Computed values

Au5Ge2Sb2 [C2/m] / DFT-r2SCAN / V_zz(Ge) 4.07 ×10²¹ V/m² / EFG asymmetry (Ge) 0.84 / size of the Ge NMR quadrupolar coupling C_Q 19.3 MHz / highest ν_NQR(Ge) 3.02 MHz / V_zz(Sb) 12.0 ×10²¹ V/m² / EFG asymmetry (Sb) 0.16
Y2NiMg [P4/mmm] / MACE-MPA-0 (machine-learned potential) / softest optical mode frequency at q = 0 (negative if unstable) 79.64 cm^-1
Ca3ZnON2 [P4/mmm] / r2SCAN+SOC (remark: The undoped crystal's own electrons and holes change the coefficient by 10 μV/K or more up to 10¹⁹ per cm³ at 900 K, and the second set's often at heavier doping and lower temperature too. Those values hang on the gap, and on giving electrons and holes the same relaxation time. r2SCAN usually makes a gap too narrow. HSE06 gives these bands a gap of 1.47 eV) / 600 K intrinsic carrier concentration 6.3e+16 cm⁻³ / 900 K intrinsic carrier concentration 1.7e+18 cm⁻³
Mg4P6N12Se(100) [I-43m], outermost layer half a layer of P, subsurface 2 Mg, from the bulk band edges / DFT-HSE06 / surface ionization potential 6.8 eV
MoGaO4 [I4_1md] / PET-OMat-S (machine-learned potential) / modulus of rigidity (Hill average) 90.79 GPa / aggregate Young's modulus Y (VRH) 236.2 GPa / second-order elastic constant C11 371.7 GPa / second-order elastic constant C12 51.67 GPa / second-order elastic constant C13 146.6 GPa / second-order elastic constant C33 356.8 GPa
Y3PdPt2In3 [P-62m] / PBEsol+SOC / critical temperature for superconductivity with Coulomb parameter μ* = 0.10 0.71 K / critical temperature for superconductivity with Coulomb parameter μ* = 0.16 0.12 K
La8Ge5Te [I-4] / DFT-r2SCAN / bulk modulus B_0 50 GPa
La2ZrPt3Ge4 [P-4m2] / DFT-HSE06 / theoretical electronic band gap 0.0 eV
Sr2GeAsP [P2_1/m] / r2SCAN+rVV10 / mean Bader basin volume V_Bader of Sr 20.1 Å^3 / mean Bader basin volume V_Bader of Ge 22.6 Å^3 / mean Bader basin volume V_Bader of As 40.3 Å^3 / mean Bader basin volume V_Bader of P 31.7 Å^3
nowackiite (Cu6Zn3As4S12), zinc-on-copper antisite (Zn_Cu), site 9b at 0.04 0.59 0, in the growth that favours it most / r2SCAN with HSE06 band edges (remark: further charges may be stable) / defect formation energy at the valence band maximum (q = +1) 0.11 eV / defect formation energy at the valence band maximum (q = 0) 1.11 eV / defect formation energy at the valence band maximum (q = -1) 2.07 eV
Ti3WRu2(110) [P4/mmm], 8.7 Å film / r2SCAN+SOC / mean density of states in a window of roughly ±0.2 eV centred on E_F 0.965 states/eV per atom
AlB4N5 [I-4m2] / PET-MAD-S 1.6 (machine-learned potential) / second-order elastic constant C44 300.4 GPa / Hill-averaged Poisson ratio 0.165 / Vickers hardness (empirical model) 41.35 GPa / polycrystalline longitudinal elastic wave velocity v_l 13.99 km/s / transverse wave speed c_T in a polycrystalline solid 8.863 km/s / elastic Debye temperature θ_D 1541 K
Ag3Bi3SnS8 [R-3m] / DFT-r2SCAN / 1D u_rms(Ag) at 298 K 0.152 angstrom / 1D u_rms(Bi) at 298 K 0.115 angstrom / 1D u_rms(Sn) at 298 K 0.102 angstrom / 1D u_rms(S) at 298 K 0.128 angstrom
orthorhombic Ca2Si [Pnma] / DFT-HSE06 / magnetization M 0.0 μB per atom
Rb4Mg3H10 [Cmce], lithium interstitial defect (Li_i), in equilibrium with the phases into which the crystal would decompose / r2SCAN with HSE06 band edges (remark: further charges may be stable) / defect formation energy at the valence band maximum (q = +1) -1.73 eV / defect formation energy at the valence band maximum (q = -1) 6.40 eV
Fe3CoPt2Ni2 [Pmmm] / EAM (force field) / average volume per atom 12 Å³/atom